Computed values

rock-salt CaSe (space group Fm-3m); PBE; unit cell volume (8 atoms) 211.5 Å³; volume per atom 26.44 Å³
Al2SeS (space group Pmn21); PBEsol; unit cell volume 194.3 Å³; number of atoms in the cell 8
ZrTi4Co (space group P4/mmm); MACE-MPA-0 (machine-learned potential); unit cell volume 100.8 Å³; number of formula units Z 1
Sr2SI2 (space group P-3m1); rVV10; unit cell volume 184.7 Å³; number of formula units Z 1
Cd$_2$Zn$_4$S$_3$Te$_3$ (space group No. 8); PBE; unit cell volume (24 atoms) 636.4 Å³
rutile-type ruthenium dioxide; PBEsol; unit cell volume 61.74 Å³; number of formula units Z 2; volume per atom 10.29 Å³
ZrNi2P2 (space group P-3m1); r²SCAN; unit cell volume (Z = 1) 71.45 Å³; volume per atom 14.29 Å³
Ti2RhPd (space group P4/mmm); r²SCAN; unit cell volume 60.48 Å³; number of atoms in the cell 4